First-principles data

Compound & Space group & System & Method & Remark & Result \\
\hline
ruthenarsenite (ruthenium monoarsenide) & - & - & r²SCAN & - & shear modulus 86 GPa; elastic modulus (E) 223 GPa \\
BaSr$_2$CaMg$_4$Co$_4$Ga$_8$ & I4/mmm & - & HSE & - & formation energy -0.2 eV atom⁻¹ \\
CuCo$_2$Fe$_3$(PO$_4$)$_6$ & R3 & - & r2SCAN+U & - & N$_V$ (300 K) 3.6e+20 cm⁻³; E(VB) − E(VB−1) in the spin channel of the valence-band maximum 0.01 eV; depth of the opposite-spin valence-band top below the VBM 0.02 eV \\
Eu$_3$CdO & Pm$\bar{3}$m & - & r2SCAN+rVV10 & - & plasma energy ħω_p 2.88 eV; RMS Fermi velocity 2.35 ×10⁵ m/s; bulk resistivity × electron mean free path 22.2 ×10⁻¹⁶ Ω m²; transport spin polarization -73 % \\
YPd$_3$O$_6$ & Cmmm & - & r²SCAN & metallic, and in good metals electrons carry most of the heat & Pugh ratio (K/G) 2.94; speed of sound (longitudinal) 6.38 km s⁻¹; shear-wave speed c$_s$ 3.09 km s⁻¹; average sound speed v$_{avg}$ 3.47 km s⁻¹; θ$_D$ 451 K; glass limit of κ$_{lat}$ 1.3 W/m·K \\
Rh$_8$SnGe$_2$ & Immm & - & r²SCAN & - & formation energy -0.3 eV atom⁻¹ \\
IrCo$_4$Al$_5$(100) surface & Cmmm & 8.1 Å film & GGA-PBEsol & - & work function φ 5.0 eV \\
HfNbFe$_3$Rh & R3m & double counting: fixed, bands: r2scan, kelvin: 600 & r2SCAN+DMFT at 600 K with a fixed double counting & - & magnetic-ion share of the DMFT DOS at the gap edge where that share is smaller (0 if gapless or if a wide band sets the gap) 0.00 % \\
Lu$_6$Mn$_{23}$ & Fm$\bar{3}$m & - & r²SCAN & - & fractional change in magnetic moment per fractional change in volume 0.69; bulk modulus 71.6 GPa \\
Ca$_2$Au$_3$Ga$_2$ & C2/m & - & r²SCAN & - & real part of the relative permittivity at 633 nm -9.6; imaginary part of the relative permittivity at 633 nm 19 \\
Ti$_2$Nb$_2$C$_3$Br$_2$ & P$\bar{3}$m1 & - & vdW-DF3-opt2 & - & mean atomic volume 14 Å^3/atom \\
PtGe$_2$(010)/SnS(100) contact & - & - & r2SCAN+rVV10 with HSE06 band edges & this method failed a lab check: a barrier's change between two metals on one substrate & Schottky barrier to the valence band 0.78 eV \\
Bi$_7$Ta$_3$O$_{18}$ & P1 & self-trapped electron polaron & r²SCAN & - & energy gain of the trapped state over the delocalized state 0.36 eV; level position below the CBM 1.60 eV; lattice deformation energy 1.24 eV \\
Y$_6$Rh$_2$In & Immm & - & r²SCAN & - & calculated band gap 0.0 eV \\
BaZn3S4 & P2 & - & r²SCAN & - & compression modulus 38 GPa \\
MnRhVSe$_4$ & P1 & - & r²SCAN & - & average Bader charge of Mn 1.16 e; average Bader charge of Rh 0.33 e; average Bader charge of V 1.36 e; average Bader charge of Se -0.71 e \\